DFT results

formula  space group  theory  result
HfAl<sub>2</sub>Si  I-4m2  PBEsol+SOC  unit cell volume 127.6 Å³; number of atoms in the cell 8
C<sub>15</sub>H<sub>15</sub>BrO<sub>3</sub>  P2<sub>1</sub>  r2SCAN+rVV10  unit cell volume 648.7 Å³; number of atoms in the cell 68; volume per atom 9.540 Å³
TbFCl<sub>2</sub>  C2/c  SevenNet-0 (machine-learned potential)  volume of the conventional unit cell 341.6 Å³; number of atoms in the cell 16; volume per atom 21.35 Å³
BaSrHfZrO<sub>6</sub>  F-43m  PET-OMAD-S (machine-learned potential)  cell volume 568.0 Å³; number of atoms in the cell 40; volume per atom 14.20 Å³
LiAlO<sub>2</sub>  P6<sub>3</sub>/mmc  MS2  cell volume 78.90 Å³; number of atoms in the cell 8; volume per atom 9.863 Å³
Nd<sub>2</sub>InNO<sub>3</sub>  I4mm  DFT-PBEsol  volume of the unit cell 204.0 Å³; number of atoms in the cell 14
MoF<sub>5</sub>  C2/m  MS2  volume of the conventional unit cell 794.9 Å³; number of atoms in the cell 48
SSe₄Sn₂TeZr  Cm  r2SCAN+D3(BJ)  conventional cell volume 484.9 Å³; number of formula units Z 2; volume per atom 26.94 Å³